DFT results

Within r2SCAN with HSE06 band edges, a N$_\text{S}$ center in monoclinic ordered AgTe$_{0.5}$S$_{1.5}$ [Cc] (site 4a at 0.23 0.23 0.1) (remark: further charges may be stable) is found to have a transition level above valence band (+2/+1) of 0.38 eV, a transition level below conduction band (+2/+1) of 1.89 eV, a transition level above valence band (+1/-1) of 0.56 eV and a transition level below conduction band (+1/-1) of 1.71 eV.
Within r²SCAN, the (C$_\text{Ga}$–C$_\text{Ga}$) defect complex in α-GaN is found to have a binding energy (positive if they attract) (C_Ga(+1) + C_Ga(+2) → C_Ga–C_Ga(+3)) of 0.94 eV and a binding energy (positive if they attract) (C_Ga(+1) + C_Ga(+1) → C_Ga–C_Ga(+2)) of 0.93 eV.